Q: What does DFT (PBEsol) give for MoSiC₂ (112̄0) [R3m, rhombohedral] (9.3 Å thick)?
A: The electronic DOS in a window of about ±0.2 eV centered on the Fermi energy is 0.458 states/eV per atom.

Task: estimate the DFT (PBEsol) result for Cu₂As [P4/nmm, tetragonal].
Answer: electronic DOS in a window of about ±0.2 eV centered on the Fermi energy 0.335 states/eV per atom